First-principles data

Compound & Symmetry & Theory & Remark & Result \\
\hline
Sb2TaOsO8 & I-4 & PBE & - & volume of the unit cell 311.9 Å³; number of atoms in the cell 24 \\
K2SbNbO6 & Pm & SevenNet-l3i5 (machine-learned potential) & - & unit cell volume 132.6 Å³; number of atoms in the cell 10 \\
Pd2NaH & Fd-3m & MACE-MPA-0 (machine-learned potential) & - & volume of the conventional unit cell 524.7 Å³; number of atoms in the cell 32 \\
GaAl4AsSb4 & Cm & PET-OMAD-S (machine-learned potential) & - & unit cell volume 554.5 Å³; number of formula units Z 2 \\
SnHfPtSr3O9 & P2_1/c & r2SCAN & - & volume of the conventional unit cell (Z = 4) 784.8 Å³ \\
ordered MgS0.2Te0.8 & I-4m2 & PBEsol & - & conventional cell volume 616.3 Å³; number of atoms in the cell 20; volume per atom 30.82 Å³ \\
FeSiAl & I4mm & LDA & - & volume of the unit cell 69.96 Å³; number of atoms in the cell 6; volume per atom 11.66 Å³ \\
Fe6O7 & P21/c & r2SCAN+U & - & volume of the unit cell (Z = 4) 530.9 Å³; volume per atom 10.21 Å³ \\
Sn2PSe & R-3m & r2SCAN & - & cell volume V (hexagonal axes) 287.8 Å³; number of formula units Z 3; volume per atom 23.98 Å³ \\
cubic silver oxide & Pn-3m & PET-MAD-S 1.6 (machine-learned potential) & - & volume of the conventional unit cell (Z = 2) 108.1 Å³ \\
olivine-type SnCa2S4 & - & r2SCAN+rVV10 & - & cell volume (28 atoms) 739.5 Å³ \\
Au2Zr & I4/mmm & PET-MAD-S 1.6 (machine-learned potential) & - & conventional cell volume 113.5 Å³; number of atoms in the cell 6; volume per atom 18.92 Å³ \\
Li2TlSb & Fm-3m & PBEsol & - & unit-cell volume (Z = 4) 335.2 Å³ \\
carbon dioxide (CO2) & P4_2/mnm & rVV10 & doubtful: two programs disagree under rVV10 & unit cell volume (Z = 2) 83.74 Å³; volume per atom 13.96 Å³ \\
Mo3NbAl8N16H8 & P-3m1 & r2SCAN & - & cell volume (72 atoms) 764.6 Å³ \\
Nb2CSi & Pmm2 & HSE12+SOC & - & conventional cell volume 56.92 Å³; number of formula units Z 1 \\